First-principles data

When Ge2N4Sn [R-3m] is calculated with DD-RSH-CAM with spin-orbit coupling, the computed Eg^dir − Eg (DD-RSH-CAM) is 0.07 eV.

We ran DD-RSH-CAM with spin-orbit coupling on Cs2HgSnTe4 [I-42m] and found that its computed Eg^dir − Eg (DD-RSH-CAM) is 0.65 eV.

When LiAlO2 [Pna21] is calculated with DD-RSH-CAM, the computed Eg^dir − Eg (DD-RSH-CAM) is 0.22 eV.